First-principles data

At the GAM level, orthorhombic InAlAsSb (space group #17) shows a lowest zone-center optical phonon frequency (negative if imaginary) of 51.99 cm-1.

At the r²SCAN level, ScRuZn2 (space group I4/mmm) shows an interband part of Im ε(ω) at a photon energy of 3 eV of 33 and an interband part of Im ε(ω) at a photon energy of 5 eV of 7.2.